rhombohedral ferric telluride (R$\bar{3}$, No. 148) | DFT-PBEsol | net magnetic moment μ 0.43 μB/atom
Br₄LiNaSr (Cm) | DFT-HSE06 | calculated E$_{gap}$ 5.45 eV
tetragonal MgCdGe$_{2}$As$_{4}$ (I$\bar{4}$, No. 82) | HSE06 with spin–orbit coupling | undoped Seebeck coefficient at 600 K in the density-of-states scattering model -920 uV/K | undoped Seebeck coefficient at 900 K in the density-of-states scattering model -612 uV/K
KAl(BH4)4 (Fddd) | DFT-r2SCAN | atomic volume 9.8 Å³ per atom
tetragonal Sc$_{9}$Hf$_{2}$Zr (P4/mmm, No. 123) | DFT-r2SCAN (remark: metallic, and in good metals electrons carry most of the heat) | ratio of bulk modulus to shear modulus 1.86 | longitudinal sound velocity v$_{L}$ 4.73 km s⁻¹ | transverse speed of sound 2.65 km s⁻¹ | average sound velocity 2.95 km s⁻¹ | Θ$_{D}$ 304 K | minimum phonon thermal conductivity 0.67 W m⁻¹ K⁻¹
cubic GaAl$_{3}$N$_{4}$ (P$\bar{4}$3m, No. 215), temperature: 300, grain: 20 | Boltzmann equation in PET-MAD, on a structure that the potential relaxed and DFT didn't | mean phonon thermal conductivity κ$_{ph}$ at room temperature and 20 nm grain size from the Boltzmann transport equation with a machine-learned interatomic potential 17.75 W m⁻¹ K⁻¹
Mg6CuAg (I4/mmm) | DFT-HSE06 (remark: without LO-TO splitting) | maximum zone-center phonon frequency (no LO-TO splitting) 247 cm^-1
TlNiAlF6 (P312) | r²SCAN+U | electron DOS mass m$_{de}$ 6.5 m_0 | N$_{C}$ (300 K) 4.1e+20 cm^-3 | energy separation to the next conduction band of the same spin 0.02 eV | ΔE from CBM to opposite-spin CBM 0.58 eV | m$_{h}$* 1.6 m_0 | m*$_{DOS}$,h 1.6 m_0
ilmenite-type calcium metastannate, ε = -3% along [11$\bar{2}$0], all other strain components zero | DFT-r2SCAN | lowest zone-centre optic mode frequency (negative when imaginary) 160.1 cm^-1
monoclinic AgCdAlTe$_{3}$ (Cm, No. 8), $\mathrm{v_{Al}}$, in the growth limit that most favours this defect | r²SCAN+rVV10 with HSE06 band edges (remark: further charges may be stable) | E$_{f}$(q = +2, E$_{F}$ = E$_{VBM}$) 2.35 eV | E$_{f}$(q = +1, E$_{F}$ = E$_{VBM}$) 1.84 eV | E$_{f}$(q = 0, E$_{F}$ = E$_{VBM}$) 1.87 eV | E$_{f}$(q = -1, E$_{F}$ = E$_{VBM}$) 1.89 eV | E$_{f}$(q = -2, E$_{F}$ = E$_{VBM}$) 2.26 eV | E$_{f}$(q = -3, E$_{F}$ = E$_{VBM}$) 3.19 eV
CaInNbO5 (C2/c) | DFT-r2SCAN | energy spacing of the two uppermost valence bands 0.35 eV
SrAl2H2 (P-3m1), (11-20) surface, 9.0 Å film | DFT-HSE06 | WF 3.69 eV